Calculated properties

Within r²SCAN, Sc₃CSF (P2₁/m) is found to have an energy above hull of 91 meV/atom, a cohesive energy of 5.84 eV/atom and a density of 3.54 g/cm³.

Within r²SCAN, Tl₂Sr₃O₆ (Pbam) is found to have an energy above hull of 5 meV/atom, a cohesive energy of 4.45 eV/atom, a density of 7.24 g/cm³ and a formation energy with spin-orbit coupling of -2.015 eV/atom.

CsBe2GaCl6 (C2/c) was studied in r²SCAN+rVV10, where its energy above hull equals 123 meV/atom, its cohesive energy equals 3.56 eV/atom and its density equals 2.41 g/cm³.

Within r²SCAN, Si₃As₄ (P4̄3m) is found to have an energy above hull of 68 meV/atom, a cohesive energy of 3.69 eV/atom and a density of 4.22 g/cm³.

Within r²SCAN+U, TlPbUCl₆ (P3̄1c) is found to have an energy above hull of 54 meV/atom and a density of 4.51 g/cm³.

Within r²SCAN+U+rVV10, TiVCl₆ (P3̄1m) is found to have an energy above hull of 32 meV/atom and a density of 2.68 g/cm³.

Within r²SCAN+rVV10, CaI₂·6H₂O (P321) is found to have an energy above hull of 0.0 meV/atom, a cohesive energy of 3.61 eV/atom, a density of 2.68 g/cm³ and a formation energy with spin-orbit coupling of -1.211 eV/atom. Measurements on it find a density of 2.55 g/cm³ (298 K).

hcp xenon (P6₃/mmc) was studied in r²SCAN+rVV10, where its energy above hull equals 0.0 meV/atom, its cohesive energy equals 0.17 eV/atom, its density equals 3.81 g/cm³ and its formation energy with spin-orbit coupling equals -0.178 eV/atom. In the lab, Xe (solid, Fm-3m) shows a cohesive energy of 0.17 eV per atom and a density of 3.64 g/cm³ (130 K).

NaBa₂CeF₈ (I4̄m2) was studied in r²SCAN+U, where its energy above hull equals 48 meV/atom and its density equals 4.66 g/cm³.

RbTl₂UI₈ (P1̄) was studied in r²SCAN+U, where its energy above hull equals 83 meV/atom and its density equals 5.05 g/cm³.

Within r²SCAN+U, BaLaCuCmO5 (Cmmm) is found to have an energy above hull of 6 meV/atom, a density of 8.31 g/cm³, a net moment of 0.00 μB per formula unit and a formation energy with spin-orbit coupling of -2.902 eV/atom.

Within r²SCAN+U, CePuCl₆ (P6̄) is found to have an energy above hull of 1 meV/atom and a density of 4.77 g/cm³.

BaPtIrO₆ (P312) was studied in r²SCAN, where its energy above hull equals 17 meV/atom, its cohesive energy equals 4.85 eV/atom, its density equals 7.47 g/cm³ and its formation energy with spin-orbit coupling equals -1.333 eV/atom.

Cs₂RbCd₂Cl₇ (I4/mmm) was studied in r²SCAN+rVV10, where its energy above hull equals 10 meV/atom, its cohesive energy equals 3.11 eV/atom and its density equals 3.73 g/cm³.

Within r²SCAN, AlVO₄ (aluminum vanadate) (P1̄) is found to have an energy above hull of 0.0 meV/atom, a cohesive energy of 6.13 eV/atom and a density of 3.33 g/cm³.

Within r²SCAN+U, CsBe₂VF₈ (R3̄) is found to have an energy above hull of 5 meV/atom and a density of 3.29 g/cm³.